Calculations on orthorhombic MoHf2 (Cmcm) (+1% [010] uniaxial strain) with PBEsol+DMFT yield an electronic specific-heat coefficient γ of 8.757 mJ/(mol K²). Calculations on V3Te (Pm-3n) with PET-OMAD-S (machine-learned potential) yield a softest optical mode frequency at q = 0 (negative if unstable) of 129.1 1/cm, a linear CTE α_avg (300 K) of 8.539 ×10⁻⁶ K⁻¹, a Gruneisen gamma at room temperature of 1.794, a constant-pressure heat capacity (Cp) at room temperature of 91.64 J/(mol K) and an entropy at 298.15 K of 102.80 J/(mol K).